DFT results

Q: What does r²SCAN with HSE06 band edges give for Fe_i in m-ZrO2 (in the growth regime where the defect forms most readily) (remark: further charges may be stable)?
A: The E_form at the VBM (q = -2) is 13.39 eV.